First-principles data

formula; symmetry; system; method; volume [Å³ per atom]
Ge4C; R3m; +1% biaxial strain in the (0001) plane; r²SCAN+SOC; 18.7